Calculated properties

r2SCAN gives a-W–Ta–B (50 at.% W, 10 at.% Ta and 40 at.% B) (remark: a learned potential made the glass) a S$_{vib}$(300 K) of 3.01 k_B per atom and an energy of zero-point motion of 58.5 meV per atom.
r2SCAN predicts that amorphous W79Si21 (remark: a learned potential made the glass; some cells are partly ordered) has a S$_{vib}$(300 K) of 4.07 k_B per atom and an energy of zero-point motion of 33.6 meV per atom.